Simulation summary

| formula | symmetry | functional | c13 [GPa] | c33 [GPa] | c44 [GPa] | direction-averaged ω_p [eV] | free-carrier plasma energy in the ab plane [eV] | free-carrier plasma energy in the c direction [eV] |
|---|---|---|---|---|---|---|---|---|
| HfZrC | R3m | PBEsol | 70.93 | 227.9 | 50.75 | 3.948 | 4.212 | 3.359 |